Computed values

Crystal; Space group; Theory; Result
ZrAgZn; P-6m2; r2SCAN meta-GGA; "unit cell volume 53.17 Å³; number of formula units Z 1"
In4As3Bi; P-43m; DFT-LDA; "unit cell volume (Z = 1) 234.4 Å³; volume per atom 29.31 Å³"
Li4Be2SnGe; P-4m2; TM; "unit cell volume 104.3 Å³; number of formula units Z 1"
CaZn2Si; R-3m; r2SCAN+SOC; unit cell volume (hexagonal axes, 12 atoms) 239.3 Å³
NdAlSi; I4_1md; PET-OMat-S (machine-learned potential); "unit cell volume 261.0 Å³; number of formula units Z 4"
ZnSnSb2; Fdd2; MACE-MPA-0+D3(BJ) (machine-learned potential); "unit cell volume 988.8 Å³; number of atoms in the cell 32"
KBaSnNbO6; F-43m; DFT (PBEsol); "unit cell volume 534.5 Å³; number of atoms in the cell 40; volume per atom 13.36 Å³"
IrPt2Zn; P4/mmm; rMS-RPBEl; unit cell volume (Z = 1) 57.31 Å³
Ba2RhAuGa; P4/nmm; r2SCAN meta-GGA; "unit cell volume (Z = 2) 312.7 Å³; volume per atom 31.27 Å³"
CdZnP2S6; C2; PET-OMat-S+D3(BJ) (machine-learned potential); "unit cell volume 412.9 Å³; number of formula units Z 2; volume per atom 20.65 Å³"
PbCdSn2Te4; P2/m; r2SCAN meta-GGA; unit cell volume (Z = 1) 255.2 Å³
Mg2CaI6; C2/m; optPBE-vdW; unit cell volume (18 atoms) 684.9 Å³
SrGaSiH; P3m1; PBE+D3(BJ); "unit cell volume 73.51 Å³; number of formula units Z 1; volume per atom 18.38 Å³"
AgCuNiIn; F-43m; DFT (PBEsol); unit cell volume (Z = 4) 237.0 Å³
Na2Tl3Br5; C2/m; HSE06 hybrid DFT; unit cell volume (20 atoms) 676.7 Å³
Sr3CaRh4Sn4; I4mm; HSE06 hybrid DFT; "unit cell volume 604.3 Å³; number of formula units Z 2; volume per atom 25.18 Å³"
HfTiMoPd; P4mm; DFT (PBEsol); "unit cell volume 65.87 Å³; number of atoms in the cell 4"
Ce4TeSe3Cl4; I4mm; SevenNet-l3i5 (machine-learned potential); unit cell volume (24 atoms) 610.3 Å³
LuCuO3; Pnma; r2SCAN meta-GGA; "unit cell volume 216.2 Å³; number of atoms in the cell 20"
BaGa2O4; Ama2; r2SCAN meta-GGA; unit cell volume (Z = 4) 442.1 Å³
Mg2PtO4; Imma; DFT (PBEsol); "unit cell volume (Z = 4) 310.2 Å³; volume per atom 11.08 Å³"
GaAsO3; P6_3mc; r2SCAN meta-GGA; "unit cell volume 131.3 Å³; number of atoms in the cell 10"
Bi2S2BrCl; Pmn2_1; PET-MAD-S 1.6+D3(BJ) (machine-learned potential); "unit cell volume 319.2 Å³; number of formula units Z 2"
LaPt2; P6/mmm; r2SCAN meta-GGA; "unit cell volume 68.97 Å³; number of atoms in the cell 3"
GeSi2; I-4m2; Tersoff (force field); "unit cell volume 250.2 Å³; number of atoms in the cell 12; volume per atom 20.85 Å³"
La2CrNiO6; R-3; DFT (PBEsol); "unit cell volume (hexagonal axes) 340.3 Å³; number of formula units Z 3"
K2Sb2TeS3; P1; r2SCAN+rVV10; "unit cell volume 253.3 Å³; number of formula units Z 1"
Pt3Hg3Ga2; Pm; PET-OMat-S (machine-learned potential); unit cell volume (8 atoms) 167.2 Å³
V5RhGa2; P-4m2; r2SCAN+SOC; unit cell volume (Z = 1) 106.7 Å³
Sc3Rh2Zn; P4/mmm; MS-PBEl; unit cell volume (Z = 1) 105.3 Å³
InGaN2; P3m1; DFT (PBEsol); "unit cell volume 53.59 Å³; number of formula units Z 1"
normal spinel MgAl2O4; -; vdW-DF-cx; "unit cell volume 536.5 Å³; number of atoms in the cell 56; volume per atom 9.580 Å³"